{"formula": "Ga₂HgI₈Rb", "sg": "P3̄, No. 147", "xc": "r²SCAN+rVV10", "energy offset ΔE to the next same-spin valence band [eV]": 1.31}
{"formula": "Pd3S", "sg": "Cmcm", "case": "+3% uniaxial strain along [100], other dimensions held", "xc": "HISS", "computed E_gap [eV]": 0.00}
{"formula": "PSr", "sg": "P6̄2m, No. 189", "xc": "r²SCAN+rVV10", "Pugh's ratio B/G": 1.66, "longitudinal wave speed cL [km/s]": 5.06, "shear-wave speed cs [km/s]": 2.92, "average acoustic velocity [km/s]": 3.24, "Debye temp. [K]": 317, "κL,min [W m⁻¹ K⁻¹]": 0.66}
{"formula": "VMnPd6", "sg": "P4/mmm", "xc": "r2SCAN", "maximum sphere-projected spin moment [μ_B]": 4.26}
{"formula": "AmCs₃F₇", "sg": "Cm, No. 8", "xc": "HSE06", "computed smallest valence-to-conduction band separation at the same k-point [eV]": 3.55}
{"formula": "As₈Hf₃Sc₅", "sg": "R3̄m, No. 166", "xc": "r2SCAN", "volume per atom [A^3/atom]": 20.1}
{"formula": "BaLiSb", "sg": "P6₃/mmc, No. 194", "case": "neutral vacant Ba site, Ba-rich", "xc": "r²SCAN+rVV10", "formation energy E_f [eV]": 4.03}
{"formula": "La(CuₓPd₁₋ₓ)₂Si₂ (x = 0.75)", "sg": "I4/mmm, No. 139", "case": "randomly mixed alloy", "xc": "r2SCAN", "formation enthalpy [eV atom⁻¹]": -0.70}
{"formula": "Ga₂In₂SnTe₄", "sg": "C2, No. 5", "xc": "r²SCAN+rVV10", "rigidity modulus [GPa]": 18, "elastic modulus [GPa]": 45}
{"formula": "Al₂La₆S₁₄Si", "sg": "P3, No. 143", "xc": "r2SCAN", "remark": "signs depend on the cell's orientation", "e11 coefficient [C/m²]": -0.03, "e14 coefficient [C/m²]": -0.03, "e15 coefficient [C/m²]": -0.17, "e22 coefficient [C/m²]": -0.02, "e31 coefficient [C/m²]": -0.39, "e33 coefficient [C/m²]": 0.45}
{"formula": "Bi₄In₂S₉", "sg": "P3̄c1, No. 165", "case": "S-on-Bi antisite, site 4d at 1/3 2/3 0.31", "xc": "r²SCAN+rVV10 with HSE06 band edges", "remark": "further charges may be stable", "(+/-) transition level above the valence band [eV]": 0.46, "(+/-) transition level below the conduction band [eV]": 0.79}
{"formula": "Cl₆FeMnRb₂", "sg": "Immm, No. 71", "xc": "r²SCAN+U+rVV10 shifted to the HSE06 gap", "optical absorption edge at 10 μm⁻¹ (direct transitions only) [eV]": 4.98, "coefficient of direct absorption for 589 nm light [per μm]": 0.00, "ideal solar cell efficiency for a 0.5 μm thick absorber with direct absorption only [%]": 0.0}